* ordered GaTe₀.₅Se₀.₅ (P3m1): sX-LDA mean electron mass 0.12 m_e
* TlBa₂LaCu₂O₇ (Pmm2): DFT (r2SCAN) mean electron mass 0.95 m_e
* silver cadmium indium sulfide (AgCd₂InS₄) (I4̄2m): DFT (LDA) mean electron mass 0.07 m_e
* cesium copper chromium sulfide (Cs₂Cu₂CrS₄) (P4₂/mcm): DFT (r2SCAN) mean electron mass 0.86 m_e
* double perovskite NaLa₂OsO₆: DFT (r2SCAN) mean electron mass 4.80 m_e
* gallium tin telluride (Ga₂SnTe₄) (Cccm): r2SCAN+rVV10 mean electron mass 0.20 m_e
* CmVS₃ (Pnma): DFT (r2SCAN) mean electron mass 0.84 m_e
* AgCNTe (Pnnm): HLE17 mean electron mass 0.93 m_e
* lithium silver fluoride (Li₂AgF₃) (P3̄m1), at 4.5 GPa: LAK mean electron mass 1.18 m_e
* strontium lead uranium oxide (SrPbU₂O₈) (R3̄m): DFT (r2SCAN) mean electron mass 4.10 m_e
* KSrInCl6 (P-31c): r2SCAN+rVV10 mean electron mass 1.00 m_e
* CsLaGe₂Br₈ (P1̄): r2SCAN+rVV10 mean electron mass 1.40 m_e